{"compound": "NW", "space_group": "P63mc", "method": "DFT (LDA)", "cell volume V (4 atoms) [Å³]": 45.64}
{"compound": "AuPd3", "space_group": "Cmmm", "method": "PET-OMAD-S (machine-learned potential)", "cell volume (Z = 2) [Å³]": 121.0, "volume per atom [Å³]": 15.13}
{"compound": "NiO4V", "space_group": "C2/c", "method": "DFT-r2SCAN", "unit cell volume (Z = 4) [Å³]": 265.0, "volume per atom [Å³]": 11.04}
{"compound": "rock-salt PbSe", "method": "revTPSS", "unit cell volume [Å³]": 231.8, "number of atoms in the cell": 8}
{"compound": "Mn3Ni5Sn4", "space_group": "P-3m1", "method": "DFT-r2SCAN", "volume of the conventional unit cell [Å³]": 178.7, "number of atoms in the cell": 12}
{"compound": "Mo3Nb4Ta2W3", "space_group": "Cm", "method": "SevenNet-l3i5 (machine-learned potential)", "conventional cell volume (Z = 2) [Å³]": 409.6, "volume per atom [Å³]": 17.07}
{"compound": "Cu3Ga2O6Sc", "space_group": "P-3m1", "method": "r2SCAN+U", "volume of the conventional unit cell (Z = 1) [Å³]": 138.4}
{"compound": "HfN3Y2", "space_group": "P-3m1", "method": "DFT-r2SCAN", "unit cell volume [Å³]": 80.52, "number of formula units Z": 1, "volume per atom [Å³]": 13.42}